First-principles data

According to PBE, the (110) C11b PdTi₂ surface (8.8 Å thin film) has a DOS near E_F (about ±0.2 eV) of 1.399 states/eV per atom. At the PET-OMat-S (machine-learned potential) level, CaF2 [Fm-3m] shows an average κ_L at 300 K of 6.930 W/(m K) and a lattice thermal conductivity (κ_xx + κ_yy + κ_zz)/3 at 300 K with one isotope per element of 6.955 W/(m K). In experiments on it, the thermal conductivity is 9.5 W/(m K) (298 K). At the r²SCAN level, AuLaO₃ [Pnma, #62] shows a mass density of 8.61 g/cc, an energy relative to competing phases of 96 meV per atom and an energy of cohesion of 5.17 eV atom⁻¹. At the r²SCAN level, Ru₃Zr₃As₂P [P6̄2m, #189] shows a mass density of 8.74 g/cc, an energy relative to competing phases of 2 meV per atom, an energy of cohesion of 6.05 eV atom⁻¹ and a density of states at the Fermi level of 0.68 per eV per atom. According to r²SCAN+rVV10, HgCsBrCl₂ [P4/mmm, #123] has a mean atomic volume of 31.0 Å³ per atom. At the GW (G₀W₀@PBEsol) level, cubic strontium fluoride ((110)-plane biaxial strain: +1.5%, cell clamped out of plane) shows a theoretical energy band gap of 10.08 eV. According to r²SCAN, a sheet of WSTe has a theoretical minimum vertical band gap of 1.634 eV. At the SevenNet-0 (machine-learned potential) level, Ru2GeSi [Fm-3m] shows a lowest optical phonon frequency at Γ (imaginary shown as negative) of -62.67 cm-1. At the PET-OMAD-S (machine-learned potential) level, ordered InSb₀.₂₅As₀.₇₅ [P4̄3m, #215] shows a compression modulus of 52 GPa. According to PBEsol, Al₂GaP₃ [I4̄m2, #119] has a total (electronic + ionic) dielectric constant of 11.2. According to r²SCAN, D022 vanadium trialuminide [I4/mmm, #139] (remark: doubtful) has a DOS near E_F (about ±0.2 eV) of 0.158 states/eV per atom. At the r²SCAN level, BiAg₂NaF₆ [P2₁/c, #14] shows an enthalpy of formation of -2.07 eV atom⁻¹. At the GFN1-xTB (tight binding) level, germanium carbide [R3̄m, #166] (uniaxially strained by +3% along [11̄00], zero transverse strain) shows a hole eff. mass (directional harmonic avg.) of 0.221 mₑ, a strain energy E_s of 9.672 meV per atom and a uniaxial tensile stress (negative in compression) of 7.733 GPa. According to PBEsol, Hf₂Al₂O₇ [C2/m, #12] has a hole eff. mass (directional harmonic avg.) of 1.611 mₑ. At the PBE level, CaAuZn [Pnma] shows a mean atomic volume of 21.8 Å³ per atom. According to r²SCAN, GaNi₆Ca₁₂ [Im3̄, #204] has a net magnetic moment μ of 0.13 μ_B/atom. At the PBEsol level, NaCl-type indium monotelluride shows a DOS near E_F (about ±0.2 eV) of 0.458 states/eV per atom, a Fermi velocity averaged over the Fermi surface of 10.10 10⁵ m/s, a free-carrier plasma energy averaged over all directions of 6.895 eV and a mean ρ_0 × λ over crystal directions of 11.61 10⁻¹⁶ Ω m². According to HSE06, ordered Sr₀.₈Ca₀.₂O [R3̄m, #166] has an enthalpy of formation of -2.79 eV atom⁻¹. According to r²SCAN+D4, I-Cu2WS4 [I-42m] has an electron effective mass of 1.48 mₑ. At the r²SCAN+rVV10 level, ZrBa₂Se₄ [P4₂/ncm, #138] shows a mean atomic volume of 31.4 Å³ per atom. At the PBEsol level, MAX-phase Ti₂CGe ([0001] axis strained uniaxially by +0.75%) shows a mean atomic volume of 13.0 Å³ per atom. According to HSE06, BaAuF [P4/nmm] has a mean atomic volume of 25.0 Å³ per atom. According to VASP (PBE-MBD), SiF2I(CN) has a lattice energy (U) of 46.3 kJ mol⁻¹ and a V_mol of 84.4 cm³/mol. According to r²SCAN, ordered W₀.₅Mo₀.₅O₃ [P1, #1] has a mass density of 5.79 g/cc, an energy relative to competing phases of 19 meV per atom and an energy of cohesion of 6.00 eV atom⁻¹.